Simulation summary

compound & space group & case & functional & trap level E$_t$ − E$_v$ (+2/+1) [eV] & trap depth E$_c$ − E$_t$ (+2/+1) [eV] \\
\hline
tetragonal CdMoTeO$_6$ & P$\bar{4}$2$_1$m & $\mathrm{V_{O}}$ defect, 4e site (0.18, 0.68, 0.43) & DD-RSH-CAM & 2.93 & 2.30 \\